First-principles data

* Sr4Fe3MoO12 (space group Im-3m): r2SCAN+U electron DOS mass m_de 1.2 mₑ, electron effective density of states (Nc) at room temperature 3.4e+19 cm^-3, separation between the lowest conduction band and the next one of the same spin 1.16 eV, hole effective mass 0.96 mₑ, density of states effective mass of holes 3.3 mₑ, effective density of states for holes at room temperature 1.5e+20 cm^-3
* CaZrO3 (calcium zirconate) (space group Pnma): r²SCAN electron DOS mass m_de 3.3 mₑ, electron effective density of states (Nc) at room temperature 1.5e+20 cm^-3, energy separation between the two lowest conduction bands 0.00 eV, hole effective mass 1.9 mₑ, density of states effective mass of holes 1.9 mₑ, effective density of states for holes at room temperature 6.4e+19 cm^-3
* Na2GePoO6 (space group P-31c): r²SCAN electron DOS mass m_de 0.53 mₑ, electron effective density of states (Nc) at room temperature 9.8e+18 cm^-3, energy separation between the two lowest conduction bands 0.33 eV, hole effective mass 17 mₑ, density of states effective mass of holes 31 mₑ, effective density of states for holes at room temperature 4.3e+21 cm^-3
* RbTlCl3 (space group R-3): r2SCAN+rVV10 electron DOS mass m_de 1.3 mₑ, electron effective density of states (Nc) at room temperature 3.6e+19 cm^-3, energy separation between the two lowest conduction bands 3.13 eV, hole effective mass 1.1 mₑ, density of states effective mass of holes 3.7 mₑ, effective density of states for holes at room temperature 1.8e+20 cm^-3
* C3H7CdCl2NO2 (space group Pna21): r2SCAN+rVV10 electron DOS mass m_de 0.86 mₑ, electron effective density of states (Nc) at room temperature 2e+19 cm^-3, energy separation between the two lowest conduction bands 0.18 eV, hole effective mass 1.9 mₑ, density of states effective mass of holes 4.6 mₑ, effective density of states for holes at room temperature 2.5e+20 cm^-3
* MgFeAlO4 (space group P4122): r2SCAN+U electron DOS mass m_de 8.6 mₑ, electron effective density of states (Nc) at room temperature 6.3e+20 cm^-3, separation between the lowest conduction band and the next one of the same spin 0.07 eV, hole effective mass 5.7 mₑ, density of states effective mass of holes 11 mₑ, effective density of states for holes at room temperature 8.8e+20 cm^-3
* perovskite-type copper(II) tantalate (space group Pmmm): r²SCAN electron DOS mass m_de 1.2 mₑ, electron effective density of states (Nc) at room temperature 3.5e+19 cm^-3, separation between the lowest conduction band and the next one of the same spin 0.39 eV, energy separation to the opposite-spin conduction band minimum 0.05 eV, hole effective mass 3.2 mₑ, density of states effective mass of holes 2.6 mₑ
* Cs2MnF6 (cesium hexafluoromanganate(IV)) (space group Fm-3m): r2SCAN+U electron DOS mass m_de 6.7 mₑ, electron effective density of states (Nc) at room temperature 4.4e+20 cm^-3, separation between the lowest conduction band and the next one of the same spin 0.05 eV, energy separation to the opposite-spin conduction band minimum 0.68 eV, hole effective mass 7.0 mₑ, density of states effective mass of holes 7.5 mₑ
* Cs3Ag2Br2Cl3 (space group I4/mmm): r2SCAN+rVV10 electron DOS mass m_de 0.36 mₑ, electron effective density of states (Nc) at room temperature 5.5e+18 cm^-3, energy separation between the two lowest conduction bands 0.46 eV, hole effective mass 1.0 mₑ, density of states effective mass of holes 3.3 mₑ, effective density of states for holes at room temperature 1.5e+20 cm^-3
* BHSe (space group C2/m): r2SCAN+rVV10 electron DOS mass m_de 0.76 mₑ, electron effective density of states (Nc) at room temperature 1.7e+19 cm^-3, energy separation between the two lowest conduction bands 1.22 eV, hole effective mass 0.76 mₑ, density of states effective mass of holes 3.6 mₑ, effective density of states for holes at room temperature 1.7e+20 cm^-3
* NaCoHfS3 (space group P21/m): r²SCAN electron DOS mass m_de 3.2 mₑ, electron effective density of states (Nc) at room temperature 1.4e+20 cm^-3, separation between the lowest conduction band and the next one of the same spin 0.00 eV, energy separation to the opposite-spin conduction band minimum 0.40 eV, hole effective mass 1.9 mₑ, density of states effective mass of holes 2.9 mₑ
* PdGeRuO6 (space group P42nm): r²SCAN electron DOS mass m_de 3.0 mₑ, electron effective density of states (Nc) at room temperature 1.3e+20 cm^-3, separation between the lowest conduction band and the next one of the same spin 0.02 eV, hole effective mass 2.3 mₑ, density of states effective mass of holes 3.5 mₑ, effective density of states for holes at room temperature 1.7e+20 cm^-3